DFT results

r2SCAN meta-GGA run on Y₂Si₃Al₃ in #47 finished: mean density of states in a window of roughly ±0.2 eV centred on EF = 0.379 states/eV per atom
r2SCAN meta-GGA run on Ru4CuAl5 in P4/mmm finished: mean density of states in a window of roughly ±0.2 eV centred on EF = 0.538 states/eV per atom
rMS-RPBEl run on MgCu₄In in #216, fixed YCu₄In cell finished: mean density of states in a window of roughly ±0.2 eV centred on EF = 0.473 states/eV per atom
optB88-vdW run on AgCuNi₂O₄ in #187 finished: mean density of states in a window of roughly ±0.2 eV centred on EF = 0.543 states/eV per atom, spin polarisation of the electronic states near the Fermi level = 71.83 %, largest on-site spin moment = 0.706 Bohr magnetons
DFT (PBEsol) run on YCuAl in C2/m finished: mean density of states in a window of roughly ±0.2 eV centred on EF = 0.644 states/eV per atom, G_VRH = 43.51 GPa, isotropic Young's modulus in the Voigt–Reuss–Hill (VRH) scheme = 111.9 GPa, free-carrier plasma energy averaged over all directions = 4.033 eV, product of resistivity and electron mean free path, averaged over directions = 13.21 10⁻¹⁶ Ω m², Poisson's ratio (Voigt–Reuss–Hill average) = 0.286
HSE06 hybrid DFT run on YOs₂Al₂B in #123 finished: mean density of states in a window of roughly ±0.2 eV centred on EF = 0.283 states/eV per atom, G_VRH = 110.8 GPa, isotropic Young's modulus in the Voigt–Reuss–Hill (VRH) scheme = 274.2 GPa, second-order elastic constant C11 = 432.2 GPa, second-order elastic constant C12 = 98.91 GPa, second-order elastic constant C13 = 60.50 GPa
rev-vdW-DF2 run on HgIrCl6 in C2, sheet, 1 layer (remark: doubtful: the average over energy may be far from the value at the Fermi level itself, and can even change the other way) finished: mean density of states in a window of roughly ±0.2 eV centred on EF = 0.811 states/eV per atom
MS0 run on TaPt₂Al₃ in #123 finished: mean density of states in a window of roughly ±0.2 eV centred on EF = 0.395 states/eV per atom
DFT (PBEsol) run on Cd₃SnS₃Te in #38 finished: mean density of states in a window of roughly ±0.2 eV centred on EF = 0.149 states/eV per atom
r2SCAN meta-GGA run on LaAuGa₆ in #123, +3% (001) biaxial strain finished: mean density of states in a window of roughly ±0.2 eV centred on EF = 0.266 states/eV per atom, E(ε) − E(0) = 14.25 meV per atom, average in-plane stress (tensile positive) = 3.722 GPa
LDA+SOC run on SnGeTe₃ in #162, -3% (0001) biaxial strain finished: mean density of states in a window of roughly ±0.2 eV centred on EF = 0.342 states/eV per atom
TM run on VFeRhPt in #47 (remark: doubtful) finished: mean density of states in a window of roughly ±0.2 eV centred on EF = 0.511 states/eV per atom, average vF = 3.741 10⁵ m/s, spin polarisation of the electronic states near the Fermi level = -71.76 %, largest on-site spin moment = 2.746 Bohr magnetons
r2SCAN+SOC run on Sc₂NbSi₂ in #127, (101) surface, slab thickness = 13.0 Å finished: mean density of states in a window of roughly ±0.2 eV centred on EF = 0.760 states/eV per atom
DFT-LDA run on RhAl₂ in #63 finished: mean density of states in a window of roughly ±0.2 eV centred on EF = 0.264 states/eV per atom
vdW-DF3-opt1 run on SrPdCd in #187 finished: mean density of states in a window of roughly ±0.2 eV centred on EF = 0.450 states/eV per atom
r2SCAN meta-GGA run on CuPtSn₈ in #21 finished: mean density of states in a window of roughly ±0.2 eV centred on EF = 0.386 states/eV per atom
BLYP run on L12 CrPd₃ in #221, sheared by +4.5% between the [110] and [001] axes (remark: not the ground state) finished: mean density of states in a window of roughly ±0.2 eV centred on EF = 1.585 states/eV per atom, average vF = 2.374 10⁵ m/s, spin polarisation of the electronic states near the Fermi level = 50.87 %, largest on-site spin moment = 3.116 Bohr magnetons, E(ε) − E(0) = 6.368 meV per atom, τ_shear = 2.862 GPa
r2SCAN meta-GGA run on V₆RhGa in #200 finished: mean density of states in a window of roughly ±0.2 eV centred on EF = 0.974 states/eV per atom
r2SCAN+SOC run on NbZr2TiN4 in Pmm2, on the lattice of HfZr2TiN4 finished: mean density of states in a window of roughly ±0.2 eV centred on EF = 0.368 states/eV per atom
DFT (PBEsol) run on Ag₂Cu₂Al in #44, [100] axis strained uniaxially by -3% finished: mean density of states in a window of roughly ±0.2 eV centred on EF = 0.269 states/eV per atom, σ (uniaxial, tension positive) = -1.344 GPa
DFT-LDA run on Sc₃N in #167 finished: mean density of states in a window of roughly ±0.2 eV centred on EF = 1.373 states/eV per atom
rev-vdW-DF2 run on SnP (tin monophosphide) in #166 finished: mean density of states in a window of roughly ±0.2 eV centred on EF = 0.091 states/eV per atom
DFT-LDA run on GeSiC in I-4m2 finished: mean density of states in a window of roughly ±0.2 eV centred on EF = 0.160 states/eV per atom
DFT (PBEsol) run on Y5CN4 in R-3m, (11-20) surface, 6.9 Å film finished: mean density of states in a window of roughly ±0.2 eV centred on EF = 0.473 states/eV per atom